Calculated properties

compound & symmetry & case & method & cubic anharmonic force as a percentage of the harmonic force at classical thermal displacements & four-phonon scattering as a percentage of all scattering of heat-carrying phonons & percentage of κ$_{lat}$ carried by phonon coherences \\
\hline
trigonal GeIO$_6$Rb & P312, No. 149 & for T = 600 K & DFT (r2SCAN) & 18 & 19 & 9 \\